Computed values

crystal; symmetry; case; method; remark; result
CuF; No. 139; -; DFT (r2SCAN); -; magnetization M 0.04 μ_B/atom
Fm-3m CdF2(110) on I-42d CuBSe2(103), fit 3; -; -; r2SCAN+rVV10; -; "work of separation 0.526 J/m^2; minimum interfacial distance 2.07 angstrom; interface dipole barrier -0.489 eV"
BaSb; No. 189; -; r2SCAN+rVV10; -; "phonon free energy at 50 K 14 meV atom⁻¹; phonon free energy at 100 K 6 meV atom⁻¹; phonon free energy at 200 K -28 meV atom⁻¹; phonon free energy at 298 K -73 meV atom⁻¹; phonon free energy at 600 K -256 meV atom⁻¹; phonon free energy at 1000 K -558 meV atom⁻¹"
V2PdNiO8; No. 164; at 600 kelvin; r2SCAN+U; -; "100 × F_cubic/F_harmonic at classical thermal displacements 22; percent of heat-carrying phonon scattering due to four-phonon processes 11; percentage of κ_lat carried by phonon coherences 11"
ZrNbCN; No. 160; lattice fixed to that of VZrCN; DFT-PBEsol; -; softest optical mode frequency at q = 0 (negative if unstable) 202.4 cm⁻¹
SrY2S3; Immm; -; DFT (r2SCAN); -; "Im ε_inter at ħω = 0.5 eV 5.7; Im ε_inter at ħω = 0.75 eV 19; Im ε_inter at ħω = 1 eV 7.4; Im ε_inter at ħω = 1.25 eV 2.7; Im ε_inter at ħω = 1.5 eV 1.5; Im ε_inter at ħω = 2 eV 0.90"
Fe4CaBaO8; No. 162; -; r2SCAN+U; -; B0 103 GPa
Al2Ta3C; No. 213; Tl at the Al position, substituted fraction x = 1/16; DFT (LDA); doubtful: it includes the strain energy of another functional's geometry; substitution energy E_sub 1.79 eV
Ca2YInO; P4/mmm; -; DFT (r2SCAN); -; "Ca-site Vzz -1.89 ×10²¹ V/m²; asymmetry parameter of the electric field gradient at Ca 0.68; magnitude of the Ca quadrupole coupling constant 1.86 MHz; highest Ca NQR frequency 0.380 MHz; Y-site Vzz -2.53 ×10²¹ V/m²; asymmetry parameter of the electric field gradient at Y 0.00"
CaAg2Se2; P-3m1; -; DFT (r2SCAN); -; energy separation between the two highest valence bands 0.00 eV
RhCuTeO6; No. 163; -; DFT (r2SCAN); -; D_calc 6.63 g/cm³
SnCuLa3Se7; No. 173; Mg at the Cu position; r2SCAN+rVV10 with HSE06 band edges; -; "(+/0) thermodynamic transition level above the valence band edge 2.15 eV; (+/0) thermodynamic transition level below the conduction band edge 0.03 eV"
Zn4HfP4; No. 164; -; r2SCAN+rVV10; -; magnetization M 0.00 μ_B/atom
ordered SrSe0.2S0.8; No. 12; -; r2SCAN+rVV10; -; B0 53 GPa
ScAsO4; No. 65; -; DFT-PBEsol; -; "harmonic mean of the directional hole effective masses 1.765 mₑ; Hill shear modulus 106.5 GPa; polycrystalline Young's modulus (Hill) 270.6 GPa; ν_VRH 0.271; polycrystalline longitudinal sound velocity 8.382 km/s"
Ga4IrCo3; No. 139; -; DFT (r2SCAN); -; "per-atom electron population of the occupied Co(3d) states 8.0; centroid of the occupied Co 3d PDOS (EF = 0) -1.85 eV; per-atom electron population of the occupied Ir(5d) states 8.1; centroid of the occupied Ir 5d PDOS (EF = 0) -3.39 eV; per-atom electron population of the occupied Ga(4s) states 1.0; centroid of the occupied Ga 4s PDOS (EF = 0) -8.02 eV"